Simulation summary

r2SCAN gives CuAuIn4 (#123) a unit cell volume (Z = 1) of 133.2 Å³.
PBEsol predicts that TiCrO3 (#161) has a unit cell volume (hexagonal axes, Z = 6) of 290.9 Å³.